Computed values

AgHgInF6 (space group P42nm) was studied in r2SCAN meta-GGA, where its electron effective mass in the ab plane equals 0.47 mₑ and its electron effective mass m$_{e}$* along the c direction equals 0.45 mₑ.
Within r²SCAN+U, Ba7 Ca2 Cr2 Mn3 O20 (space group C2/m) is found to have a m$_{e}$* along b of 3.9 mₑ.
C$_{18}$H$_{26}$Cl$_{2}$N$_{2}$ (space group P-1) was studied in r²SCAN+rVV10, where its electron effective mass at 17° from the b axis equals 4.2 mₑ and its electron mass in a direction 19° away from the perpendicular to the b–c plane equals 10 mₑ.
Within r²SCAN+rVV10, F6 P1 Sb1 (space group Pm) is found to have an electron mass in a direction 4° away from the perpendicular to the b–c plane of 1.4 mₑ, a m$_{e}$* along b of 4.0 mₑ and an electron effective mass at 4° from the c axis of 4.9 mₑ.
Ba2 K3 Np1 S6 (space group C2/m) was studied in r²SCAN+rVV10, where its electron m* (∥ a) equals 2.4 mₑ.
Within r²SCAN+rVV10, C$_{16}$H$_{13}$BN$_{2}$ (space group P2$_{1}$) is found to have an electron mass 2° off the [101] direction of 1.5 mₑ, a m$_{e}$* along b of 2.3 mₑ and an electron mass 2° off the [10−1] direction of 26 mₑ.
LiCaGdS3 (space group C2/m) was studied in r2SCAN meta-GGA, where its m$_{e}$* along b equals 0.30 mₑ, its electron effective mass m$_{e}$* along the c direction equals 0.40 mₑ and its m$_{e}$* (⊥ bc) equals 1.2 mₑ.
Within r²SCAN+rVV10, Mg1 Rb2 Se4 Sn1 (space group I-42m) is found to have an electron effective mass in the ab plane of 0.51 mₑ and an electron effective mass m$_{e}$* along the c direction of 0.30 mₑ.
Within r²SCAN+rVV10, RaSrS2 (space group R-3m) is found to have an electron effective mass in the ab plane of 0.44 mₑ and an electron effective mass m$_{e}$* along the c direction of 0.45 mₑ.
Cl1 H1 S1 Zr1 (space group R3m) was studied in r²SCAN+rVV10, where its electron effective mass in the ab plane equals 1.9 mₑ and its electron effective mass m$_{e}$* along the c direction equals 0.96 mₑ.
Within r²SCAN+rVV10, AgC$_{2}$N$_{2}$H$_{4}$S (space group P-1) is found to have an electron mass 20° off the [10−1] direction of 0.64 mₑ, an effective mass of electrons in the [111] direction of 1.1 mₑ and an electron mass 25° off the [1−10] direction of 4.4 mₑ.
Within r²SCAN+rVV10, Ce1 K1 Se4 (space group P4/nbm) is found to have an electron effective mass in the ab plane of 0.74 mₑ and an electron effective mass m$_{e}$* along the c direction of 16 mₑ.
Within r²SCAN+rVV10, C$_{8}$H$_{6}$AgF$_{6}$N$_{4}$P (space group Fdd2) is found to have a m$_{e}$* along b of 2.6 mₑ, an electron effective mass m$_{e}$* along the c direction of 6.0 mₑ and an electron m* (∥ a) of 10 mₑ.
Within r²SCAN+rVV10, Ag2 Cd1 S1 Si1 Te3 (space group Cm) is found to have an electron mass in a direction 9° away from the perpendicular to the b–c plane of 0.13 mₑ, a m$_{e}$* along b of 0.14 mₑ and an electron effective mass at 9° from the c axis of 0.18 mₑ.
Within r²SCAN+rVV10, Cs2 F1 H2 (space group C2/m) is found to have a m$_{e}$* along b of 0.50 mₑ, an electron effective mass at 10° from the normal to the ab plane of 0.57 mₑ and an electron effective mass in a direction tilted 10 degrees from the a axis of 0.80 mₑ.
Within r2SCAN meta-GGA, Ag2 F7 Ti1 (space group C2/c) is found to have an electron m* (∥ a) of 13 mₑ.